Simulation summary

C12H13ClN2OS (No. 2); DFT-HSE06; computed direct band gap 4.22 eV; computed band gap in the presence of spin-orbit coupling 4.21 eV
Sn(SeO3)2 (No. 146); DFT-HSE06; computed direct band gap 4.70 eV; computed band gap in the presence of spin-orbit coupling 4.57 eV; computed direct band gap with SOC 4.65 eV